HSE06 hybrid DFT predicts that rubidium cadmium arsenide (RbCdAs) (space group P6<sub>3</sub>/mmc, no. 194) has a computed direct gap E<sub>g</sub>^dir of 0.41 eV.
r²SCANh predicts that calcium magnesium sulfide (CaMgS<sub>2</sub>) (space group P2/m, no. 10) has a computed direct gap E<sub>g</sub>^dir of 4.01 eV and a density of 2.31 g/cm^3.
HSE06 hybrid DFT gives lutetium silver copper selenide (Lu<sub>2</sub>AgCuSe<sub>4</sub>) (space group P2/m, no. 10) a computed direct gap E<sub>g</sub>^dir of 2.29 eV.
r2SCAN meta-GGA gives rubidium hexafluoroiridate(V) (space group R-3m, no. 166) a computed direct gap E<sub>g</sub>^dir of 0.50 eV.
HSE06 hybrid DFT predicts that LiC<sub>6</sub>I (space group P3m1, no. 156) has a computed direct gap E<sub>g</sub>^dir of 0.19 eV.
r²SCAN+U predicts that PdCrF6 (space group P-1) has a computed direct gap E<sub>g</sub>^dir of 0.79 eV.
HSE06 hybrid DFT predicts that SrSn(CO3)2 (space group R3m) has a computed direct gap E<sub>g</sub>^dir of 4.50 eV and a computed band gap with SOC of 3.71 eV.
HSE06 hybrid DFT predicts that rubidium platinum oxide (Rb<sub>2</sub>Pt<sub>3</sub>O<sub>4</sub>) (space group Fmmm, no. 69) has a computed direct gap E<sub>g</sub>^dir of 2.91 eV and a density of 8.07 g/cm^3.
HSE06 hybrid DFT predicts that wurtz-kesterite Li<sub>2</sub>ZnSnSe<sub>4</sub> has a computed direct gap E<sub>g</sub>^dir of 2.58 eV. In the lab, Li2ZnSnSe4 (Pc) shows a band gap of 2.0 eV (monoclinic).
HSE06+D3 gives Y<sub>2</sub>CI<sub>2</sub> (space group P-3m1, no. 164) a computed direct gap E<sub>g</sub>^dir of 1.55 eV, a density of 5.76 g/cm^3 and an energy above the lowest-energy combination of other phases of -18 meV/atom.
r²SCANh predicts that rubidium osmium chloride (RbOsCl<sub>6</sub>) (space group R-3, no. 148) has a computed direct gap E<sub>g</sub>^dir of 2.22 eV and a density of 3.70 g/cm^3.
HSE06 hybrid DFT predicts that lead dysprosium tantalum oxide (Pb<sub>2</sub>DyTaO<sub>6</sub>) (space group R3, no. 146) (remark: 4f levels left out) has a computed direct gap E<sub>g</sub>^dir of 4.06 eV.
r²SCAN+rVV10 predicts that sodium lithium arsenide (NaLi<sub>2</sub>As) (space group Pnma, no. 62) has a computed direct gap E<sub>g</sub>^dir of 1.37 eV.
HSE06 hybrid DFT gives Ag2HgSiTe4 (space group P-42m) a computed direct gap E<sub>g</sub>^dir of 0.77 eV.
r2SCAN meta-GGA gives sodium cobalt oxide (Na<sub>2</sub>CoO<sub>3</sub>) (space group Cmc2<sub>1</sub>, no. 36) a computed direct gap E<sub>g</sub>^dir of 1.16 eV.
HSE06 hybrid DFT gives NaGeCl3 (space group R3c) a computed direct gap E<sub>g</sub>^dir of 3.31 eV.